First-principles data

[PET-OMAD-S+D3(BJ) (machine-learned potential)] ordered CsPbI0.5Br2.5 (I4/mmm) (remark: doubtful: the cell and its end members may not have kept one structure): excess enthalpy over a mechanical mixture of Pm-3m CsPbBr3 and Pm-3m CsPbI3 = 1.944 meV/atom